Y₄Te₃Se₂S₂ (space group C2, No. 5) by r2SCAN meta-GGA (remark: doubtful: the cell and its end members may not have kept one structure) => E_mix (ref. Y₄Te₃S₄ and Y₄Te₃Se₄, both C2/m) 12.39 meV/atom